According to r2SCAN, SnZn2Sc2 (P4/mbm, no. 127) has an energy above the ground-state hull of 39 meV/atom, a cohesive energy of 3.35 eV per atom, an electronic DOS g(EF) of 0.36 per eV per atom, a bare linear specific-heat coefficient γb of 4.20 mJ/(mol K²), a density of 5.79 g/cm3 and a SOC-corrected formation energy of -0.497 eV per atom.
According to r2SCAN, Ir2Rh9Ni (P4/mmm, no. 123) has an energy above the ground-state hull of 19 meV/atom, a cohesive energy of 5.65 eV per atom, an electronic DOS g(EF) of 1.11 per eV per atom, a bare linear specific-heat coefficient γb of 31.3 mJ/(mol K²), a density of 13.94 g/cm3 and a SOC-corrected formation energy of -0.001 eV per atom.
At the r2SCAN level, GaMoIr2 (P4/mmm, no. 123) shows an energy above the ground-state hull of 5 meV/atom, a cohesive energy of 6.09 eV per atom, an electronic DOS g(EF) of 0.35 per eV per atom, a bare linear specific-heat coefficient γb of 3.28 mJ/(mol K²), a density of 15.99 g/cm3 and a SOC-corrected formation energy of -0.393 eV per atom.
At the r2SCAN level, Sn2Zr9Hf (P4/mmm, no. 123) shows an energy above the ground-state hull of 47 meV/atom, a cohesive energy of 5.58 eV per atom, an electronic DOS g(EF) of 1.10 per eV per atom, a bare linear specific-heat coefficient γb of 31.0 mJ/(mol K²), a density of 7.56 g/cm3 and a SOC-corrected formation energy of -0.243 eV per atom.
According to r2SCAN, GaCa3Ge3 (Imm2, no. 44) has an energy above the ground-state hull of 33 meV/atom, a cohesive energy of 3.63 eV per atom, an electronic DOS g(EF) of 0.35 per eV per atom, a bare linear specific-heat coefficient γb of 5.81 mJ/(mol K²) and a density of 4.06 g/cm3.
At the r2SCAN level, Rh4Cr (I4/m, no. 87) shows an energy above the ground-state hull of 36 meV/atom, a cohesive energy of 5.14 eV per atom, an electronic DOS g(EF) of 0.90 per eV per atom, a bare linear specific-heat coefficient γb of 10.60 mJ/(mol K²) and a density of 11.29 g/cm3.
At the r2SCAN level, Mg8AuAl2 (Immm) shows an energy above the ground-state hull of 45 meV/atom, a cohesive energy of 2.33 eV per atom, an electronic DOS g(EF) of 0.33 per eV per atom, a bare linear specific-heat coefficient γb of 8.5 mJ/(mol K²), a density of 3.27 g/cm3 and a SOC-corrected formation energy of -0.127 eV per atom.
At the r2SCAN level, InCrZr2 (P4/mmm, no. 123) shows an energy above the ground-state hull of 185 meV/atom, a cohesive energy of 4.39 eV per atom, an electronic DOS g(EF) of 0.74 per eV per atom, a bare linear specific-heat coefficient γb of 6.96 mJ/(mol K²) and a density of 7.31 g/cm3.